First-principles data

crystal  symmetry  case  method  result
rhombohedral Mo3Re  #166  -  r2SCAN  atomic volume 15 Å³/atom
tetragonal KCuH4  #140  -  r2SCAN  D_calc 2.15 g cm⁻³; cohesive energy 2.30 eV per atom
KFeGe2O6  Fdd2  -  r2SCAN+U  maximum on-site magnetic moment 3.81 μB; net magnetization 0.00 T; FM stabilisation energy against the most favourable competing order -5 meV per magnetic atom
SnPt2Se6  -  isolated sheet  PBE  ionization energy 5.6 eV